| Formula | Symmetry | Method | Unit-cell volume [Å³] | Number of atoms in the cell | Volume per atom [Å³] |
|---|---|---|---|---|---|
| RbLiZnO2 | C2/m | r2SCAN+D3(BJ) | 267.2 | 20 | 13.36 |